| Compound | Symmetry | Functional | Result |
|---|---|---|---|
| Pb₆S₅ | C2/m | r2SCAN+rVV10 | density 7.76 g/cm³; energy above competing phases 100 meV/atom; cohesive energy 3.58 eV/atom; states at Fermi level 0.05 per eV per atom |
| Rh (001)–Sr₂TiO₄ (001) interface | - | r2SCAN+rVV10 with HSE06 band edges | electron barrier 0.85 eV |